Simulation summary

At the DFT (r2SCAN) level, AcTlO$_3$ (space group P2$_1$/m) shows a unit-cell volume (10 atoms) of 195.2 Å³.